First-principles data

## monoclinic SrCaSiO4 in P21/c
r2SCAN meta-GGA results
net magnetic moment: 0.00 μB per formula unit

## trigonal K2PtAs2Se6 in P-3
r2SCAN+rVV10 results
net magnetic moment: 0.00 μB per formula unit

## VSiB in Cmcm
DFT (PBE) results
net magnetic moment: 0.00 μB per formula unit

## monoclinic Na3RhF6 in P21/c
r2SCAN meta-GGA results
net magnetic moment: 0.00 μB per formula unit

## orthorhombic ZnGeN2 in Pna21
r2SCANh results
net magnetic moment: 0.00 μB per formula unit

## trigonal SbSe in P-3m1
r2SCAN+D4 results
net magnetic moment: 0.00 μB per formula unit

## cubic LiInCr4O8 in F-43m
r2SCAN meta-GGA results
net magnetic moment: 0.00 μB per formula unit

## TiCl2 in R-3m
HSE06+D3 results
net magnetic moment: 0.00 μB per formula unit

## rhombohedral CsOsF6 in R-3m
MS-B86bl results
remark: other calculations of this phase find no net moment
net magnetic moment: 3.00 μB per formula unit

## rhombohedral BiF3 in R-3c
r2SCAN meta-GGA results
net magnetic moment: 0.00 μB per formula unit

## tetragonal Cr8Hf7SnF48 in I4/mmm
r2SCAN+U results
remark: the magnetic order is undecided
net magnetic moment: 16.0 μB per formula unit

## tetragonal CuNi2O3 in I4/mmm
r2SCAN meta-GGA results
net magnetic moment: 0.00 μB per formula unit